First-principles data

* tetragonal V₂Pd₉Cu (P4/mmm): r2SCAN meta-GGA resistivity times mean free path along worst axis 25.6 ×10⁻¹⁶ Ω m²
* hexagonal Zr₄SiP₃ (P-6m2): DFT (PBEsol) net magnetic moment 0.00 μB/atom